DFT results

1. Cu8GeS6 (Pmn21): r2SCAN meta-GGA bulk modulus divided by modulus of rigidity 2.87, compressional wave velocity 4.35 km/s, shear sound velocity 2.12 km/s, vm 2.38 km/s, Debye characteristic temperature 282 K, κL,min 0.76 W m-1 K-1
2. rhombohedral Ni7 Ti6 (R-3m): r2SCAN meta-GGA (remark: metallic, and in good metals electrons carry most of the heat) bulk modulus divided by modulus of rigidity 2.05, compressional wave velocity 6.55 km/s, shear sound velocity 3.56 km/s, vm 3.97 km/s, Debye characteristic temperature 503 K, κL,min 1.4 W m-1 K-1
3. rhombohedral As2 Ga2 O7 Sr1 (R32): r2SCAN meta-GGA bulk modulus divided by modulus of rigidity 3.13, compressional wave velocity 4.83 km/s, shear sound velocity 2.29 km/s, vm 2.57 km/s, Debye characteristic temperature 303 K, κL,min 0.82 W m-1 K-1
4. Hf3Co2Cu3 (P-62m): r2SCAN meta-GGA (remark: metallic, and in good metals electrons carry most of the heat) bulk modulus divided by modulus of rigidity 2.31, compressional wave velocity 4.42 km/s, shear sound velocity 2.32 km/s, vm 2.59 km/s, Debye characteristic temperature 311 K, κL,min 0.82 W m-1 K-1
5. orthorhombic Ag5 Ba6 (Immm): r2SCAN meta-GGA (remark: metallic, and in good metals electrons carry most of the heat) bulk modulus divided by modulus of rigidity 2.16, compressional wave velocity 2.51 km/s, shear sound velocity 1.34 km/s, vm 1.50 km/s, Debye characteristic temperature 134 K, κL,min 0.26 W m-1 K-1
6. monoclinic Gd2 O1 S2 (P2₁/c): r2SCAN meta-GGA bulk modulus divided by modulus of rigidity 2.11, compressional wave velocity 4.81 km/s, shear sound velocity 2.59 km/s, vm 2.89 km/s, Debye characteristic temperature 317 K, κL,min 0.75 W m-1 K-1
7. orthorhombic Bi1 O3 Y1 (Pnma): r2SCAN meta-GGA bulk modulus divided by modulus of rigidity 2.13, compressional wave velocity 5.11 km/s, shear sound velocity 2.75 km/s, vm 3.07 km/s, Debye characteristic temperature 370 K, κL,min 0.97 W m-1 K-1
8. spessartine (Mn₃Al₂Si₃O₁₂): r2SCAN+U bulk modulus divided by modulus of rigidity 1.88, compressional wave velocity 8.54 km/s, shear sound velocity 4.76 km/s, vm 5.30 km/s, Debye characteristic temperature 737 K, κL,min 2.2 W m-1 K-1 [experimental value: longitudinal speed of sound 8.414 km/s (garnet, 298 K, Hill average from single-crystal constants, resonance), transverse speed of sound 4.723 km/s (garnet, 298 K, Hill average from single-crystal constants, resonance), Debye temperature 730.7 K (garnet, single crystal, 298 K, from elastic constants, resonance)]
9. rhombohedral Co4 Fe1 Ga3 (R-3m): r2SCAN meta-GGA (remark: metallic, and in good metals electrons carry most of the heat) bulk modulus divided by modulus of rigidity 2.32, compressional wave velocity 5.58 km/s, shear sound velocity 2.92 km/s, vm 3.27 km/s, Debye characteristic temperature 429 K, κL,min 1.2 W m-1 K-1
10. double perovskite Cs₂NaErCl₆: r2SCAN+rVV10 bulk modulus divided by modulus of rigidity 1.71, compressional wave velocity 3.46 km/s, shear sound velocity 1.98 km/s, vm 2.20 km/s, Debye characteristic temperature 212 K, κL,min 0.43 W m-1 K-1
11. monoclinic Ag5 Ca6 Mg1 (P2/m): r2SCAN meta-GGA (remark: metallic, and in good metals electrons carry most of the heat) bulk modulus divided by modulus of rigidity 2.90, compressional wave velocity 3.52 km/s, shear sound velocity 1.71 km/s, vm 1.93 km/s, Debye characteristic temperature 194 K, κL,min 0.44 W m-1 K-1
12. orthorhombic Ba1 Ca2 (Immm): r2SCAN meta-GGA (remark: metallic, and in good metals electrons carry most of the heat) bulk modulus divided by modulus of rigidity 1.90, compressional wave velocity 3.04 km/s, shear sound velocity 1.69 km/s, vm 1.88 km/s, Debye characteristic temperature 152 K, κL,min 0.26 W m-1 K-1
13. cubic ZrP₂O₇ (Pa-3): r2SCAN meta-GGA bulk modulus divided by modulus of rigidity 2.67, compressional wave velocity 8.40 km/s, shear sound velocity 4.20 km/s, vm 4.71 km/s, Debye characteristic temperature 566 K, κL,min 1.5 W m-1 K-1
14. rhombohedral Ca2 Pd3 Pt1 (R-3m): r2SCAN meta-GGA (remark: metallic, and in good metals electrons carry most of the heat) bulk modulus divided by modulus of rigidity 2.50, compressional wave velocity 4.48 km/s, shear sound velocity 2.29 km/s, vm 2.57 km/s, Debye characteristic temperature 288 K, κL,min 0.71 W m-1 K-1
15. Sr2ScRhO5 (Cmc21): r2SCAN meta-GGA bulk modulus divided by modulus of rigidity 2.30, compressional wave velocity 5.30 km/s, shear sound velocity 2.78 km/s, vm 3.11 km/s, Debye characteristic temperature 390 K, κL,min 1.1 W m-1 K-1
16. triclinic Cr1 Ge2 La6 S14 (P1): r2SCAN meta-GGA bulk modulus divided by modulus of rigidity 1.95, compressional wave velocity 4.86 km/s, shear sound velocity 2.68 km/s, vm 2.99 km/s, Debye characteristic temperature 310 K, κL,min 0.69 W m-1 K-1
17. orthorhombic Ba1 Ga2 Mg4 (Cmmm): r2SCAN meta-GGA (remark: metallic, and in good metals electrons carry most of the heat) bulk modulus divided by modulus of rigidity 1.42, compressional wave velocity 4.67 km/s, shear sound velocity 2.81 km/s, vm 3.11 km/s, Debye characteristic temperature 317 K, κL,min 0.67 W m-1 K-1
18. monoclinic Hf2 Ni2 Ti3 (C2/m): r2SCAN meta-GGA (remark: metallic, and in good metals electrons carry most of the heat) bulk modulus divided by modulus of rigidity 3.27, compressional wave velocity 4.67 km/s, shear sound velocity 2.17 km/s, vm 2.45 km/s, Debye characteristic temperature 285 K, κL,min 0.77 W m-1 K-1
19. elpasolite-type (NH₄)₂NaGaF₆: r2SCAN meta-GGA bulk modulus divided by modulus of rigidity 2.47, compressional wave velocity 5.09 km/s, shear sound velocity 2.61 km/s, vm 2.93 km/s, Debye characteristic temperature 428 K, κL,min 1.4 W m-1 K-1
20. rhombohedral Er1 O2 Rb1 (R-3m): r2SCAN meta-GGA bulk modulus divided by modulus of rigidity 1.67, compressional wave velocity 4.85 km/s, shear sound velocity 2.79 km/s, vm 3.10 km/s, Debye characteristic temperature 362 K, κL,min 0.89 W m-1 K-1
21. hexagonal Ca1 P1 (P-6m2): r2SCAN meta-GGA bulk modulus divided by modulus of rigidity 1.55, compressional wave velocity 6.39 km/s, shear sound velocity 3.76 km/s, vm 4.17 km/s, Debye characteristic temperature 429 K, κL,min 0.92 W m-1 K-1
22. γ-B: r2SCAN meta-GGA bulk modulus divided by modulus of rigidity 0.92, compressional wave velocity 14.7 km/s, shear sound velocity 9.81 km/s, vm 10.7 km/s, Debye characteristic temperature 1670 K, κL,min 5.2 W m-1 K-1 [experimental value: B (phase not stated): longitudinal speed of sound 14.2 km/s (ceramic, ultrasonic velocity), transverse speed of sound 9 km/s; B (β-rhombohedral, R-3m): Debye temperature 1300 K (0 K)]
23. tetragonal Ag1 Ba2 Pt3 Si4 (P-4m2): r2SCAN meta-GGA (remark: metallic, and in good metals electrons carry most of the heat) bulk modulus divided by modulus of rigidity 2.34, compressional wave velocity 4.19 km/s, shear sound velocity 2.19 km/s, vm 2.45 km/s, Debye characteristic temperature 268 K, κL,min 0.65 W m-1 K-1
24. tetragonal Ba5 Bi2 O2 (P4/mmm): r2SCAN+rVV10 bulk modulus divided by modulus of rigidity 2.32, compressional wave velocity 3.20 km/s, shear sound velocity 1.68 km/s, vm 1.88 km/s, Debye characteristic temperature 173 K, κL,min 0.35 W m-1 K-1